DFT results

TaW7 (P4/mmm) by EAM (force field) → unit cell volume (8 atoms) 128.4 Å³
VTi3Si2Ge2 (Pmmm) by r²SCAN → unit cell volume (Z = 1) 118.4 Å³
Tl3Sb (I4/mmm) by r²SCAN → unit cell volume 244.0 Å³, number of atoms in the cell 8
Ba5CaAu3 (P2/m) by r²SCAN → volume of the conventional unit cell (Z = 2) 837.7 Å³, volume per atom 46.54 Å³
ordered Mg0.5Zn0.5Se (R-3m) by PBEsol → cell volume (hexagonal axes) 231.6 Å³, number of atoms in the cell 12, volume per atom 19.30 Å³
Nb6AgPd3 (Amm2) by r²SCAN → unit cell volume 339.9 Å³, number of formula units Z 2, volume per atom 17.00 Å³
Nb2Co3Al3 (P4mm) by PBEsol → conventional cell volume (Z = 1) 108.0 Å³
ZrNb2N3 (P63/mmc) by r²SCAN → conventional cell volume (Z = 2) 134.0 Å³
La3Pd (Pnma) by r²SCAN → cell volume 516.3 Å³, number of atoms in the cell 16
ordered Ge0.75Sn0.25 (P3m1) by SCAN → volume of the unit cell 103.4 Å³, number of atoms in the cell 4
Li3CoMnO6 (C2) by r2SCAN+U → unit cell volume (22 atoms) 197.6 Å³
LiYCu2Sb2 (P-3m1) by r²SCAN → volume of the conventional unit cell 117.2 Å³, number of atoms in the cell 6, volume per atom 19.54 Å³